DFT results

Calculations on V₂Ca₃O₈ (Cmce, no. 64) with HSE06 hybrid DFT (remark: with a line 73% as strong at 341 cm⁻¹) yield a position of the strongest Raman peak (HSE06) of 892 1/cm.
Calculations on AtBr (Cmc2₁, no. 36) with HSE06+D3 yield a position of the strongest Raman peak (HSE06) of 196 1/cm, a dS/dΩ of the strongest Raman line with ω > 50 cm⁻¹ (HSE06) of 22708.4 10⁻⁹ per cm and steradian, a HSE06-calculated total Raman efficiency S_tot for shifts above 50 cm⁻¹ without LO lines of 53457.3 10⁻⁹ per cm and steradian, a fraction of the total integrated Raman intensity in the strongest peak (HSE06) of 42 % and a HSE06 maximum zone-center phonon frequency without the non-analytical term correction of 196 1/cm.